Computed values

Within r2SCAN meta-GGA, AsSc<sub>2</sub>Si in Cmcm, orthorhombic is found to have a Sc 3d contribution to N(E<sub>F</sub>) in states per eV per Sc atom of 0.44, a Si 3p contribution to N(E<sub>F</sub>) in states per eV per Si atom of 0.19, an As 4s contribution to N(E<sub>F</sub>) in states per eV per As atom of 0.001 and an As 4p contribution to N(E<sub>F</sub>) in states per eV per As atom of 0.059. Within r2SCAN meta-GGA, Ga<sub>4</sub>PtRhY<sub>2</sub> in Amm2, orthorhombic is found to have an Y 4d contribution to N(E<sub>F</sub>) in states per eV per Y atom of 0.72, a Rh 4d contribution to N(E<sub>F</sub>) in states per eV per Rh atom of 0.49, a Pt 5d contribution to N(E<sub>F</sub>) in states per eV per Pt atom of 0.22, a Ga 4s contribution to N(E<sub>F</sub>) in states per eV per Ga atom of 0.038 and a Ga 4p contribution to N(E<sub>F</sub>) in states per eV per Ga atom of 0.36. AuBa<sub>2</sub>Ge<sub>3</sub>In<sub>4</sub> in P-4m2, tetragonal was studied in r2SCAN meta-GGA, where its Ba 5d contribution to N(E<sub>F</sub>) in states per eV per Ba atom equals 0.35, its Au 5d contribution to N(E<sub>F</sub>) in states per eV per Au atom equals 0.053, its In 5s contribution to N(E<sub>F</sub>) in states per eV per In atom equals 0.11, its In 5p contribution to N(E<sub>F</sub>) in states per eV per In atom equals 0.24, its Ge 4s contribution to N(E<sub>F</sub>) in states per eV per Ge atom equals 0.078 and its Ge 4p contribution to N(E<sub>F</sub>) in states per eV per Ge atom equals 0.22. MoVW<sub>2</sub> in Immm, orthorhombic was studied in r2SCAN meta-GGA, where its V 3d contribution to N(E<sub>F</sub>) in states per eV per V atom equals 0.52, its W 5d contribution to N(E<sub>F</sub>) in states per eV per W atom equals 0.27 and its Mo 4d contribution to N(E<sub>F</sub>) in states per eV per Mo atom equals 0.29.